Calculated properties

1. AlP0.969N0.031 (F-43m), random solid solution: r2SCAN energy of mixing 23.4 meV atom⁻¹, interaction parameter Ω 1.569 eV per shared site, calculated density 2.37 g/cc, excess volume over the linear Vegard interpolation between end members -0.2 %
2. SrNb0.75Ge0.25O3 (Pm-3m), random alloy: r2SCAN energy of mixing 4.4 meV atom⁻¹, interaction parameter Ω 0.119 eV per shared site, net spin moment m_s 0.02 Bohr magnetons per atom, calculated density 5.78 g/cc, excess volume over the linear Vegard interpolation between end members 1.9 %
3. In0.927La0.073P (F-43m), random alloy: r2SCAN+rVV10 energy of mixing 26.1 meV atom⁻¹, interaction parameter Ω 0.773 eV per shared site, calculated density 4.72 g/cc, excess volume over the linear Vegard interpolation between end members -0.9 %
4. V0.5Sc0.5B2 (P6/mmm), random solid solution: r2SCAN energy of mixing -10.7 meV atom⁻¹, interaction parameter Ω -0.128 eV per shared site, calculated density 4.39 g/cc, excess volume over the linear Vegard interpolation between end members -1.0 %
5. Sc2Te0.75Se2.25 (Fddd), random solid solution: r2SCAN+rVV10 energy of mixing 16.0 meV atom⁻¹, interaction parameter Ω 0.142 eV per shared site, calculated density 4.77 g/cc, excess volume over the linear Vegard interpolation between end members 0.3 %
6. GdAl0.25Ga0.75O3 (Pnma), random solid solution: r2SCAN energy of mixing 4.6 meV atom⁻¹, interaction parameter Ω 0.123 eV per shared site, net spin moment m_s 0.00 Bohr magnetons per atom, calculated density 7.97 g/cc, excess volume over the linear Vegard interpolation between end members 0.1 %
7. Ru0.75Cr0.25Si (P213), random alloy: r2SCAN energy of mixing -15.9 meV atom⁻¹, interaction parameter Ω -0.169 eV per shared site, calculated density 7.52 g/cc, excess volume over the linear Vegard interpolation between end members 0.4 %
8. SrCaCuO3 (Immm), random solid solution: r2SCAN energy of mixing 14.2 meV atom⁻¹, interaction parameter Ω 0.170 eV per shared site, net spin moment m_s 0.00 Bohr magnetons per atom, calculated density 4.92 g/cc, excess volume over the linear Vegard interpolation between end members 0.2 %
9. MoS0.229Se1.771 (R3m), random alloy: r2SCAN+rVV10 energy of mixing 0.7 meV atom⁻¹, interaction parameter Ω 0.011 eV per shared site, calculated density 6.61 g/cc, excess volume over the linear Vegard interpolation between end members 0.2 %
10. Y1.25In0.75O3 (Ia-3), random solid solution: r2SCAN energy of mixing 31.7 meV atom⁻¹, interaction parameter Ω 0.338 eV per shared site, calculated density 5.71 g/cc, excess volume over the linear Vegard interpolation between end members 0.2 %
11. Al0.75Hf0.25B2 (P6/mmm), random alloy: r2SCAN energy of mixing 69.5 meV atom⁻¹, interaction parameter Ω 1.112 eV per shared site, calculated density 5.37 g/cc, excess volume over the linear Vegard interpolation between end members 1.3 %
12. Bi2Ge0.5Mn0.5Te4 (R-3m), random solid solution: r2SCAN+rVV10 energy of mixing -1.4 meV atom⁻¹, interaction parameter Ω -0.040 eV per shared site, net spin moment m_s 0.00 Bohr magnetons per atom, calculated density 7.32 g/cc, excess volume over the linear Vegard interpolation between end members -0.3 %